We ran r2SCAN+rVV10 with HSE06 band edges on Br on Te's site in pyrite-type MgTe2 (space group Pa-3) (in the growth that favours it most) and found that its formation energy in the +1 charge state with the Fermi level at the valence band maximum is 0.99 eV, its formation energy in the 0 charge state with the Fermi level at the valence band maximum is 1.16 eV and its formation energy in the -1 charge state with the Fermi level at the valence band maximum is 2.10 eV.